Formula; Space group; Method; K (self-consistent r2SCAN+SOC) [MJ/m³]; Magnetocrystalline anisotropy energy (MAE) per magnetic atom from self-consistent r²SCAN calculations [meV]
TaFe4P2; P42/mnm; r²SCAN with spin-orbit coupling, self-consistent; -0.43; -0.056